DFT results

Q: What does PET-OMat-S (machine-learned potential) give for orthorhombic copper antimony disulfide [Pnma]?
A: The volume of the conventional unit cell is 339.4 Å³ and the number of atoms in the cell is 16.

Q: What does r2SCAN meta-GGA give for LiAgZn6 [Pmm2]?
A: The volume of the conventional unit cell (Z = 1) is 114.9 Å³.

Task: estimate the revPBE result for Fe2VSn [Fm-3m].
Answer: volume of the conventional unit cell (16 atoms) 222.6 Å³ and volume per atom 13.91 Å³

Q: What does r2SCAN meta-GGA give for hexagonal Ir₂B [P6₃/mmc]?
A: The volume of the conventional unit cell (6 atoms) is 71.04 Å³.

Task: estimate the r2SCAN meta-GGA result for monoclinic Ir₆Co₅Fe [P2/m].
Answer: volume of the conventional unit cell 153.1 Å³, number of atoms in the cell 12 and volume per atom 12.76 Å³

Task: estimate the HSE06 hybrid DFT result for orthorhombic Mg₂SeS [Pmc2₁].
Answer: volume of the conventional unit cell (8 atoms) 194.8 Å³

Q: What does MACE-MPA-0 (machine-learned potential) give for monoclinic V₂BiLiO₇ [C2]?
A: The volume of the conventional unit cell is 325.1 Å³ and the number of atoms in the cell is 22.

Task: estimate the r2SCAN meta-GGA result for famatinite (Cu₃SbS₄).
Answer: volume of the conventional unit cell 309.8 Å³ and number of atoms in the cell 16

Q: What does HSE06+D3(BJ) give for trigonal PtZrHfSe₆ [P3m1]?
A: The volume of the conventional unit cell is 202.7 Å³, the number of atoms in the cell is 9 and the volume per atom is 22.52 Å³.

Q: What does DFT (PBEsol) give for tetragonal rubidium uranate [I4/mmm]?
A: The volume of the conventional unit cell is 261.0 Å³ and the number of atoms in the cell is 14.

Q: What does r2SCAN meta-GGA give for BaPdSn2Sb [I4mm]?
A: The volume of the conventional unit cell (Z = 2) is 275.7 Å³.

Q: What does r2SCAN meta-GGA give for cubic rhodium triphosphide [Im-3]?
A: The volume of the conventional unit cell (Z = 8) is 517.1 Å³ and the volume per atom is 16.16 Å³.

Q: What does r2SCAN meta-GGA give for rhombohedral TiIn₄Ge₃O₁₄ [R-3m]?
A: The volume of the conventional unit cell (hexagonal axes, Z = 3) is 704.9 Å³.

Task: estimate the rigid-ion Morse (force field) result for tetragonal SnTiSr₂O₆ [P4/mmm].
Answer: volume of the conventional unit cell (10 atoms) 127.5 Å³

Task: estimate the SevenNet-l3i5 (machine-learned potential) result for tetragonal ZnNiLaGe₂ [I-4m2].
Answer: volume of the conventional unit cell (Z = 2) 185.1 Å³

Task: estimate the DFT (PBEsol) result for orthorhombic ZnZr [Pnma].
Answer: volume of the conventional unit cell (Z = 4) 144.5 Å³

Q: What does PET-OMat-S (machine-learned potential) give for monoclinic Al₃In₃P₃SbAs₂ [Pm]?
A: The volume of the conventional unit cell (12 atoms) is 308.5 Å³ and the volume per atom is 25.71 Å³.

Q: What does HSE06 hybrid DFT give for Sr2BiNbO6 [Pc]?
A: The volume of the conventional unit cell (20 atoms) is 298.2 Å³.

Task: estimate the PET-OMat-S (machine-learned potential) result for trigonal HgMnSSe [P3m1].
Answer: volume of the conventional unit cell 105.5 Å³ and number of atoms in the cell 4

Q: What does MS-PBEl give for cubic Al₄Cd₃ZnMg₄ [P-43m]?
A: The volume of the conventional unit cell (12 atoms) is 262.3 Å³.

Q: What does DFT (PBE) give for TiCo3B2 [R-3m]?
A: The volume of the conventional unit cell (hexagonal axes) is 518.4 Å³ and the number of formula units Z is 9.

Q: What does r2SCAN meta-GGA give for Cu2ZnGeSe4 [Aem2]?
A: The volume of the conventional unit cell (32 atoms) is 697.9 Å³ and the volume per atom is 21.81 Å³.

Q: What does r2SCAN meta-GGA give for tetragonal Ag₂FeMn₂ [P4/nmm]?
A: The volume of the conventional unit cell is 151.2 Å³, the number of formula units Z is 2 and the volume per atom is 15.12 Å³.

Q: What does r2SCAN meta-GGA give for monoclinic BiSn₆Au₃Sb₂ [C2/m]?
A: The volume of the conventional unit cell is 626.2 Å³ and the number of atoms in the cell is 24.

Q: What does HSE06 hybrid DFT give for trigonal Be₂Tl₂NaCsF₈ [P3m1]?
A: The volume of the conventional unit cell is 257.5 Å³ and the number of atoms in the cell is 14.

Task: estimate the HSEsol result for hexagonal iridium monoboride [P6₃/mmc].
Answer: volume of the conventional unit cell 40.55 Å³ and number of atoms in the cell 4

Task: estimate the PET-OMat-S (machine-learned potential) result for hexagonal GeSi₂C₃ [P6₃mc].
Answer: volume of the conventional unit cell 132.4 Å³, number of formula units Z 2 and volume per atom 11.03 Å³

Task: estimate the HSE06 hybrid DFT result for monoclinic Bi₃La₆PS₂ [C2/m].
Answer: volume of the conventional unit cell 742.8 Å³ and number of atoms in the cell 24

Task: estimate the PET-MAD-S 1.6 (machine-learned potential) result for Rb2ZnCl4 [I4/mmm].
Answer: volume of the conventional unit cell 396.0 Å³ and number of formula units Z 2

Task: estimate the r2SCAN meta-GGA result for orthorhombic PbHgTeSe [Pmm2].
Answer: volume of the conventional unit cell (4 atoms) 151.0 Å³

Task: estimate the DFT-LDA result for monoclinic C₂N₄O₄S₃ [C2/c].
Answer: volume of the conventional unit cell 713.8 Å³ and number of atoms in the cell 52

Q: What does BEEF-vdW give for trigonal Al₈HfY₃ [P3m1]?
A: The volume of the conventional unit cell (Z = 1) is 233.5 Å³ and the volume per atom is 19.46 Å³.